According to r2SCAN+U, TiMo(PO4)3 (space group R3c) has a Néel temperature TN of 0.61 K, a mean-field ordering temperature of 0.80 K, a θCW of -0.58 K, a spin-wave bandwidth of 0.47 meV, a speed of the fastest magnons of 0.25 km/s and a minimum spin-wave velocity of 0.21 km/s.
At the r2SCAN level, CaMg6VO8 (space group P4/mmm) shows a Néel temperature TN of 163 K, a mean-field ordering temperature of 386 K, a θCW of -373 K, a spin-wave bandwidth of 69 meV and a speed of the fastest magnons of 32 km/s.
According to r2SCAN+rVV10, AuGeF6 (space group P-1) has a Néel temperature TN of 3.6 K, a mean-field ordering temperature of 6.4 K, a θCW of -4.1 K, a spin-wave bandwidth of 3.7 meV, a speed of the fastest magnons of 2.2 km/s and a minimum spin-wave velocity of 0.64 km/s.